Calculated properties

- C9H5N (space group P-1, no. 2), 1 GPa: DFT (LDA) (remark: doubtful) mean electron effective mass 2.29 m_e
- Gd-Pt compound GdPt3 (space group Pm-3m, no. 221): DFT-r2SCAN elastic constant (C11) 253 GPa, elastic constant (C12) 146 GPa, elastic constant (C44) 86.1 GPa
- F3O3Ru2 (space group R-3, no. 148): DFT-r2SCAN largest spin moment within a sphere 1.00 μB
- rubidium gold oxide RbAuO (space group I4/mmm, no. 139), temperature: 300 K: DFT-r2SCAN cubic forces at classical thermal displacements percent of harmonic 23, four phonon percent of heat carrying phonons scattering 10, tunnelling percent of conductivity 7
- ZnAl2Te2Se2 (space group C2): r2SCAN+rVV10 bulk over shear modulus 1.70, longitudinal sound speed 4.00 km/s, transverse sound speed 2.30 km/s, mean sound speed 2.55 km/s, Debye temperature 253 K, minimum lattice thermal conductivity 0.53 W/(m K)
- P2S3 (space group Pmn2_1, no. 31), isolated sheet, 4-layer: MACE-MPA-0+D3(BJ) (machine-learned potential) cleavage energy 0.2 J/m2
- barium silver indium telluride BaAgInTe3 (space group P2_1/m, no. 11): r2SCAN+rVV10 energy above hull 56 meV/atom, cohesive energy 3.48 eV/atom, density 5.84 g/cm³, formation energy with spin-orbit coupling -0.882 eV/atom
- PbAl2O4 (space group Ama2): DFT-r2SCAN electrons per atom (filled shells, Pb 6s) 1.8, band centre from the valence band top (filled shells, Pb 6s) -4.90 eV, electrons per atom (filled shells, Pb 6p) 0.9, band centre from the valence band top (filled shells, Pb 6p) -2.25 eV, electrons per atom (filled shells, Al 3p) 0.7, band centre from the valence band top (filled shells, Al 3p) -3.31 eV